Calculated properties

## ordered Mg$_{1.5}$Zn$_{1.5}$Pd (space group Cmcm, orthorhombic)
r²SCAN results
reflectance (450 nm): 60 %
reflectance (550 nm): 68 %
reflectance (633 nm): 80 %
reflectance (650 nm): 81 %

## MgAgAl$_2$ (space group Cmcm, orthorhombic)
r²SCAN results
states at the Fermi level per eV per atom of its element (Ag 4d): 0.037
states at the Fermi level per eV per atom of its element (Al 3p): 0.32

## BaMnPF (space group P4/nmm, tetragonal)
r²SCAN results
energy above hull: 0.0 meV/atom
cohesive energy: 4.63 eV/atom
density: 4.87 g/cm³

## Rb3Tl2AgBr6 (space group C2/m)
r2SCAN+rVV10 results
mean Bader charge (Rb): 0.83 e
mean Bader charge (Tl): 0.66 e
mean Bader charge (Ag): 0.55 e
mean Bader charge (Br): -0.73 e

## Fe$_5$Ni$_6$Cu (space group Cmmm, orthorhombic)
r2SCAN+SOC results
orbital moments (spins along b, Cu): 0.007 μB
orbital moments (spins along a, Cu): 0.005 μB

## Ca$_6$AgAl$_2$ (space group Immm, orthorhombic)
r²SCAN results
magnetisation: 0.004 T
spin polarisation at Fermi level: 3 %

## Tl$_6$SeS$_2$ (space group C2/m, monoclinic)
HSE06 results
calculated band gap with spin-orbit coupling: 0.00 eV

## Ge$_2$As$_2$Se$_5$ (space group P-3m1, trigonal), scheme: MBD-FI, parts: layers
the tool for HSE06 with many-body dispersion results
exfoliation energy in HSE06 without a dispersion term: -5.0 meV/Å²

## Li6AgBr8 (space group Fm-3m)
r²SCAN results
magnetisation: 0.035 T
spin polarisation at Fermi level: -96 %

## La$_3$PdIn (space group Pm-3m, cubic)
the RPA on formation and cohesion (on r2SCAN's orbitals) results
remark: from fcc In
formation energy by the RPA: -0.15 eV per atom

## BaAu$_2$SnSe$_4$ (space group C222$_1$, orthorhombic)
r2SCAN and r2SCAN+rVV10 results
highest polar longitudinal frequency: 236 cm-1

## Ga$_2$SnBr$_6$ (space group R3, rhombohedral)
r2SCAN+rVV10 results
electron density of states mass: 0.85 m_e
effective density of conduction states at 300 K: 2e+19 per cm³
distance to the next conduction band: 0.32 eV
hole mass: 1.1 m_e
hole density of states mass: 1.4 m_e
effective density of valence states at 300 K: 4.3e+19 per cm³

## CaSi$_2$B$_2$O$_8$ (space group P-1, triclinic), hole-type charge carriers
r2SCAN+SOC results
Seebeck coefficient at 900 K (doping 1e+18 per cm³): 760 μV/K
Seebeck coefficient at 900 K (doping 1e+19 per cm³): 562 μV/K
Seebeck coefficient at 900 K (doping 1e+20 per cm³): 364 μV/K
Seebeck coefficient at 900 K (doping 1e+21 per cm³): 168 μV/K

## CaLaMnFeO$_6$ (space group Pc, monoclinic)
r2SCAN+U results
hole mass (along b): 0.81 m_e
hole mass (at 2° from a): 0.82 m_e
hole mass (at 2° from the normal to the ab plane): 1.8 m_e

## Sc$_3$Pd$_2$ (space group P4/mbm, tetragonal)
r²SCAN results
absorption of a small sphere in water (400 to 700 nm): 23 μm²/μm³
absorption of a small sphere in water (700 to 1350 nm): 5.4 μm²/μm³

## Chevrel-phase KMo$_6$S$_8$, (01-12) face, terminated by a half layer of S, with Mo beneath
r²SCAN results
work function: 5.14 eV